DFT results

When ordered Ba0.5Sr0.5Hf0.5Ti0.5O3 (space group Pmmm) is calculated with DFT-PBEsol, the average distance from Hf to its 6 nearest neighbors is 2.053 Å.